{"formula": "moncheite (PtTe₂)", "xc": "r2SCAN-L", "unit cell volume (3 atoms) [Å³]": 79.52}
{"formula": "cubic MgRb₆Br₈", "sg": "Fm3̄m", "xc": "r2SCAN", "unit cell volume (Z = 4) [Å³]": 2515}
{"formula": "tetragonal RuO₄", "sg": "I4̄2m", "xc": "rev-vdW-DF2", "unit cell volume [Å³]": 156.6, "number of formula units Z": 2}
{"formula": "monoclinic AlIn₄Mg₄", "sg": "Cm", "xc": "PBEsol", "unit cell volume (Z = 2) [Å³]": 397.4}
{"formula": "TaMoN", "sg": "P4/nmm", "xc": "vdW-DF2", "unit cell volume [Å³]": 79.79, "number of atoms in the cell": 6}
{"formula": "hexagonal Hf₂ScN₃", "sg": "P6₃/mmc", "xc": "r2SCAN", "unit cell volume [Å³]": 140.0, "number of atoms in the cell": 12}
{"formula": "tetragonal Zn₄SSePoTe", "sg": "I4̄", "xc": "PBEsol", "unit cell volume [Å³]": 397.6, "number of formula units Z": 2, "volume per atom [Å³]": 24.85}
{"formula": "monoclinic BiRbO₂", "sg": "C2/c", "xc": "r2SCAN+rVV10", "unit cell volume (Z = 4) [Å³]": 327.7}
{"formula": "rhombohedral Ni₃W₂Si", "sg": "R3̄m", "xc": "PBE", "unit cell volume (hexagonal axes, Z = 3) [Å³]": 221.2}
{"formula": "hexagonal Sn₃Rh₆CaSi", "sg": "P6̄m2", "xc": "r2SCAN", "unit cell volume [Å³]": 188.4, "number of atoms in the cell": 11}
{"formula": "LiBe2GaTe4", "sg": "I-42m", "xc": "HSEsol", "unit cell volume [Å³]": 399.0, "number of atoms in the cell": 16}
{"formula": "monoclinic Ni₆Co₂W", "sg": "C2/m", "xc": "r2SCAN", "unit cell volume (18 atoms) [Å³]": 198.5}
{"formula": "SmZn2Al2", "sg": "I4/mmm", "xc": "PBEsol", "remark": "not the ground state", "unit cell volume [Å³]": 188.0, "number of formula units Z": 2}
{"formula": "Tl2V3HS6", "sg": "P63/mcm", "xc": "r2SCAN+rVV10", "unit cell volume [Å³]": 445.4, "number of formula units Z": 2, "volume per atom [Å³]": 18.56}
{"formula": "trigonal CdTl₂As₂Te₅", "sg": "P3m1", "xc": "r2SCAN", "unit cell volume (10 atoms) [Å³]": 319.9}
{"formula": "Ca2BN2Br", "sg": "R-3m", "xc": "MS-B86bl", "unit cell volume (hexagonal axes) [Å³]": 350.6, "number of atoms in the cell": 18, "volume per atom [Å³]": 19.48}
{"formula": "cubic WSrBa₂O₆", "sg": "Fm3̄m", "xc": "SCAN+rVV10", "unit cell volume (Z = 4) [Å³]": 634.2}
{"formula": "trigonal PbRbSbBr₆", "sg": "P312", "xc": "r2SCAN+rVV10", "unit cell volume [Å³]": 349.2, "number of formula units Z": 1, "volume per atom [Å³]": 38.80}
{"formula": "tetragonal Co₈WMoTa₁₀", "sg": "I4/mmm", "xc": "SevenNet-l3i5 (machine-learned potential)", "unit cell volume [Å³]": 598.0, "number of formula units Z": 2}
{"formula": "double perovskite ReCaBa₂O₆", "sg": "I4/m", "xc": "PBEsol", "unit cell volume [Å³]": 287.2, "number of atoms in the cell": 20}
{"formula": "trigonal MoHfN₂", "sg": "P3̄m1", "xc": "r2SCAN", "unit cell volume (8 atoms) [Å³]": 86.01}
{"formula": "cubic LaB₆", "sg": "Pm3̄m", "xc": "r2SCAN", "unit cell volume [Å³]": 71.58, "number of formula units Z": 1, "volume per atom [Å³]": 10.23}
{"formula": "monoclinic InGe", "sg": "P2₁/m", "xc": "r2SCAN", "unit cell volume [Å³]": 2018, "number of atoms in the cell": 80}
{"formula": "triclinic Zr₂Hf₄S₃", "sg": "P1̄", "xc": "PBEsol", "unit cell volume (9 atoms) [Å³]": 171.7}
{"formula": "Li6BSi2", "sg": "P-62m", "xc": "PET-OMat-S (machine-learned potential)", "unit cell volume [Å³]": 118.0, "number of formula units Z": 1}
{"formula": "monoclinic MnCoSe₃", "sg": "C2/m", "xc": "r2SCAN+rVV10", "unit cell volume (20 atoms) [Å³]": 368.2}
{"formula": "triclinic Co₃Na₃Te₂O₁₂", "sg": "P1̄", "xc": "r2SCAN+rVV10", "unit cell volume [Å³]": 208.2, "number of formula units Z": 1}
{"formula": "hexagonal BaMgC₂O₆", "sg": "P6₃/m", "xc": "r2SCAN", "unit cell volume (Z = 2) [Å³]": 246.2, "volume per atom [Å³]": 12.31}
{"formula": "layered perovskite MoSr₂O₄", "xc": "r2SCAN", "unit cell volume [Å³]": 198.4, "number of formula units Z": 2}
{"formula": "theta-Al2O3", "sg": "C2/m", "xc": "PBE", "unit cell volume (Z = 4) [Å³]": 193.0, "volume per atom [Å³]": 9.650}
{"formula": "tetragonal Sc₁₁Ge₁₀", "sg": "I4/mmm", "xc": "PBEsol", "unit cell volume [Å³]": 1568, "number of atoms in the cell": 84}
{"formula": "trigonal TaS₂", "sg": "P3m1", "xc": "r2SCAN+rVV10", "unit cell volume (6 atoms) [Å³]": 118.1}